CaAg₂Se₂ [P3̄m1]
functional: G0W0 from r2SCAN
calculated G₀W₀ quasiparticle band gap: 1.67 eV

thallium tetrafluoroaluminate (TlAlF₄) [P4/mbm]
functional: G0W0 from r2SCAN
calculated G₀W₀ quasiparticle band gap: 7.31 eV